r²SCAN+rVV10 run on (C3H5ON2)(NO3) (space group Cc) finished: hole mass (at 14° from the normal to the ab plane) = 2.6 m_e, hole mass (at 14° from a) = 19 m_e
r²SCAN+rVV10 shifted to the HSE06 gap run on Te2O3F2 (space group P-1) finished: refractive index at long wavelengths = 2.03, electronic permittivity = 4.10, refractive index at 589 nm = 2.08, birefringence at long wavelengths = 0.100, birefringence at 589 nm = 0.120, Abbe number = 26
r²SCAN run on Zn3InGaO6 (space group R3m), 300 K finished: lattice thermal conductivity (a) = 28 W/(m K), lattice thermal conductivity (b) = 28 W/(m K), lattice thermal conductivity (c) = 14 W/(m K)
r²SCAN run on Pd8Ga2Se (space group C2/m) (remark: metallic, and in good metals electrons carry most of the heat) finished: bulk over shear modulus = 4.91, longitudinal sound speed = 4.24 km/s, transverse sound speed = 1.70 km/s, mean sound speed = 1.92 km/s, Debye temperature = 230 K, minimum lattice thermal conductivity = 0.69 W/(m K)
r²SCAN run on KGdBeS3 (space group Cmcm) finished: nearest neighbours (Be–S) = 2.07 Å, nearest neighbours (Gd–S) = 2.74 Å, nearest neighbours (K–S) = 3.25 Å
HSE06 run on lithium hexafluoroarsenate (space group R-3), sulfur substitutional on fluorine (S_F) (remark: further charges may be stable) finished: transition level above valence band (+3/+2) = 2.75 eV, transition level below conduction band (+3/+2) = 5.63 eV, transition level above valence band (+2/+1) = 2.75 eV, transition level below conduction band (+2/+1) = 5.63 eV, transition level above valence band (+1/0) = 3.94 eV, transition level below conduction band (+1/0) = 4.44 eV
r²SCAN run on SrZnOS (space group Cmc21), at 300 K finished: median free path (heat carriers) = 29 nm, median speed (heat carriers) = 2.3 km/s, median lifetime (heat carriers) = 11 ps
r²SCAN run on Ta6VRu5 (space group Cmmm) finished: magnetisation = 0.031 T, spin polarisation at Fermi level = 21 %
PBEsol run on Hf3TaC (space group Pm-3m) finished: lowest optical phonon at the zone centre (negative if imaginary) = 104.8 cm⁻¹
r²SCAN+U+rVV10 run on KAgFe2Br8 (space group P-3) finished: electron density of states mass = 13 m_e, effective density of conduction states at 300 K = 1.2e+21 per cm³, distance to the next conduction band of its spin = 0.00 eV, hole mass = 4.9 m_e, hole density of states mass = 5.7 m_e, effective density of valence states at 300 K = 3.4e+20 per cm³
r²SCAN run on BaAg2GeSSe3 (space group P1), uniaxial [100] strain of -2% finished: lowest optical phonon at the zone centre (negative if imaginary) = 35.64 cm⁻¹
r²SCAN run on aluminum tantalate (space group I4_1/a) finished: nearest neighbours (Al–O) = 1.78 Å, nearest neighbours (Ta–O) = 2.00 Å
r²SCAN+rVV10 shifted to the HSE06 gap run on NH4CuPO4·H2O (space group Pmn2_1) finished: onset of direct absorption at 1 per μm = 3.22 eV, calculated onset above band gap = 0.15 eV, onset of direct absorption at 10 per μm = 3.26 eV, direct absorption at 589 nm = 0.00 per μm, efficiency of an ideal solar cell 0.5 μm thick by direct absorption = 2.6 %
r²SCAN+rVV10 run on NaGaGeTe3 (space group Cmcm) finished: interband ε2 (3 eV) = 18, interband ε2 (5 eV) = 8.8
HSE06 run on wurtzite beryllium oxide, fluorine substitutional on oxygen (F_O) finished: metastable transition level above valence band (+1/0) = 8.22 eV, metastable transition level below conduction band (+1/0) = 1.35 eV, metastable transition level above valence band (0/-1) = 7.39 eV, metastable transition level below conduction band (0/-1) = 2.19 eV, metastable transition level above valence band (-1/-2) = 9.42 eV, metastable transition level below conduction band (-1/-2) = 0.15 eV
r²SCAN+rVV10 with HSE06 band edges run on Ag3NbS4 (space group P-43m), chlorine substitutional on sulfur (Cl_S), at the chemical potential limit most favorable to the defect finished: formation energy with Fermi level at valence band top (charge +1) = 0.42 eV, formation energy with Fermi level at valence band top (charge 0) = 1.80 eV, formation energy with Fermi level at valence band top (charge -1) = 3.41 eV